LAK run on GaMnV in I4mm, tetragonal finished: volume of the conventional unit cell = 78.41 Å³, number of formula units Z = 2
DFT (PBEsol) run on AlIn₅P₄Sb₂ in Cm, monoclinic finished: volume of the conventional unit cell (24 atoms) = 657.8 Å³
DFT (r2SCAN) run on CMn₁₂N₃Zn₄ in P4/mmm, tetragonal finished: volume of the conventional unit cell = 248.0 Å³, number of atoms in the cell = 20, volume per atom = 12.40 Å³
revTPSS run on C₂NSc₂W in P3̄m1, trigonal finished: volume of the conventional unit cell = 66.60 Å³, number of formula units Z = 1, volume per atom = 11.10 Å³